DFT results

[r2SCAN] indium(III) borate (Pnma, No. 62): formation enthalpy = -2.24 eV/atom
[r2SCAN] VLi5O5 (C2/m, No. 12): formation enthalpy = -2.29 eV/atom
[rev-vdW-DF2] AlLa (Cmcm, No. 63): formation enthalpy = -0.43 eV/atom
[HSE06] ordered BeSe0.5S0.5 (P-4m2, No. 115): formation enthalpy = -1.05 eV/atom
[r2SCAN] Sc2PTe (P63/mmc): formation enthalpy = -1.61 eV/atom
[r2SCAN+rVV10] Ra2PoO (P4/nmm): formation enthalpy = -2.24 eV/atom
[r2SCAN+U] anatase HfO2 (I41/amd): formation enthalpy = -3.87 eV/atom; vs lab value: HfO2 (monoclinic, P21/c): formation enthalpy -1144.7 kJ/mol, or -3.9547 eV/atom (298 K)
[r2SCAN] GaFe4 (I4/m, No. 87): formation enthalpy = -0.03 eV/atom
[vdW-DF-C09] ZrHfSc6Mg4 (I4/mmm, No. 139): formation enthalpy = -0.03 eV/atom
[r2SCAN] HfV3In2C2 (P3m1): formation enthalpy = -0.48 eV/atom
[vdW-DF-cx] InNiLi2 (F-43m, No. 216): formation enthalpy = -0.15 eV/atom
[mBEEF] Fe3Mn2 (Fmmm, No. 69) (remark: doubtful: it includes the strain energy of another functional's geometry): formation enthalpy = 0.22 eV/atom